Within PET-OMat-S (machine-learned potential), the trigonal Ga2AlP3(11-20) surface (P3m1, #156) (5.7 Å film) is found to have a surface energy of 0.8 J/m².

orthorhombic CSiO4 (Imm2, #44) was studied in PBEsol+U, where its theoretical smallest direct gap equals 5.548 eV.

orthorhombic RbAc2CuTeSe3 (Cmcm, #63) was studied in r²SCAN, where its net magnetic moment equals 0.0 μB per atom.

Within r²SCAN, tetragonal TaNbB2O8 (I-4m2, #119) is found to have a theoretical band gap of 3.4 eV.

Within a learned potential, on a structure that the potential relaxed and DFT didn't, rhombohedral YScB3H (R-3m, #166) is found to have a volume by a learned potential, on a structure that it relaxed and DFT didn't of 10.62 Å³ per atom, a formation energy by a learned potential, on a structure that it relaxed and DFT didn't of -0.696 eV per atom and an energy above rivals by a learned potential, on a structure that it relaxed and DFT didn't of 104 meV per atom.

Within HSE06+D3, trigonal CaMgSbBr (P-3m1, #164) is found to have a formation energy of -1.4 eV per atom.

Within r2SCAN, from the Fermi surface, trigonal Na5Ni2Sn5As6 (P3m1, #156) is found to have a mean plasma frequency of 2.17 eV.

Within GGA-PBE, hexagonal TaMoN2 (P-6m2, #187) is found to have a lowest optical phonon at the zone centre (negative if imaginary) of 149.9 cm⁻¹.

Within r2SCAN+rVV10, monoclinic CdGa6Al (Pm, #6) is found to have a volume of 20 Å³ per atom.

orthorhombic Rb2Au3Tl (Pmma, #51) was studied in r2SCAN+rVV10, where its net magnetic moment equals 0.0 μB per atom.

Within PBEsol+D3, cubic CaF2 is found to have a lowest optical phonon at the zone centre (negative if imaginary) of 255.8 cm⁻¹.

KAgS (Cmcm) was studied in GGA-PBE, where its density equals 3.50 g/cm³, its energy above competing phases equals 38 meV/atom and its cohesive energy equals 2.84 eV/atom.

Within GGA-PBEsol, rhombohedral MoGeC2 (R3m, #160) is found to have a lowest optical phonon at the zone centre (negative if imaginary) of 96.16 cm⁻¹.

Within GGA-PBE, monoclinic YSc2GaN4 (C2/m, #12) (remark: doubtful: it includes the strain energy of another functional's geometry) is found to have a formation energy of -1.3 eV per atom.

tetragonal Al2PAs (P-4m2, #115) (+2% biaxial strain in the (001) plane, other dimensions held) was studied in GGA-PBEsol, where its mean distance to the nearest neighbour equals 2.431 Å, its shortest distance from As to its first shell of neighbours equals 2.473 Å and its longest distance from As to its first shell of neighbours equals 2.473 Å.

Within GGA-PBEsol, MgZnSe2 (P3m1) is found to have a volume of 24 Å³ per atom.

Within WC, NaLi7Se4 (P-43m) (remark: doubtful: it includes the strain energy of another functional's geometry) is found to have an energy of mixing from Li2Se and Na2Se in the Fm-3m structure of 25.41 meV/atom.

Gd2Mg8Bi7 (R-3m) was studied in r2SCAN+rVV10, where its formation energy equals -0.5 eV per atom.

trigonal MgZnO2 (P3m1, #156) (+3% uniaxial strain along [0001]) was studied in PBEsol+D3, where its energy relative to the unstrained cell equals 2.484 meV/atom and its uniaxial stress, positive in tension equals 2.625 GPa.

Within r²SCAN, cubic Fe13Ge3 (Pm-3m, #221) is found to have a density of 8.14 g/cm³, a cohesive energy of 4.55 eV/atom and a states at Fermi level of 0.65 per eV per atom.

Within r2SCAN+U, wurtzite CoO is found to have a formation energy of -1.2 eV per atom. In experiments on CoO (cubic, Fm-3m), the formation enthalpy is -237.9 kJ/mol (298.15 K).

Ge2ICl3 (Cm) was studied in r2SCAN+rVV10, where its net magnetic moment equals 0.0 μB per atom.

layered antiperovskite Na4OI2 was studied in HSE06, where its theoretical band gap equals 3.7 eV.

Within r2SCAN+rVV10, hexagonal NaPd2S3 (P63mc, #186) is found to have a density of 4.64 g/cm³, an energy above competing phases of 27 meV/atom and a cohesive energy of 3.84 eV/atom.